Computed values

Ca12Al8Sb15As [Pm] by Meep, on r2SCAN with the gap of HSE06 -> wire grid polarizer transmission (365 nm) 58 %